DFT results

Sc6Pd7Al16 [Fm-3m, cubic] was studied in DFT (r2SCAN), where its mean energy for a set of vacant lattice sites equals 1.27 eV.
Within r2SCAN+rVV10, MnGeBr4 [C2/m] (on the lattice of MnGeCl4) is found to have a mean nearest-neighbor separation of 2.645 Å and an average distance from the Br site to its 3 nearest neighbors of 2.678 Å.
Within DFT (r2SCAN), MgNiRhSb [F-43m] is found to have a mean Bader charge on magnesium atoms of 1.62 e, a mean Bader charge on nickel atoms of -0.40 e, a mean Bader charge on rhodium atoms of -1.17 e and a mean Bader charge on antimony atoms of -0.05 e.
RbCoBr3 [P63/mmc, hexagonal] was studied in r2SCAN+U+rVV10, where its calculated minimum vertical gap between the valence and conduction bands equals 2.58 eV.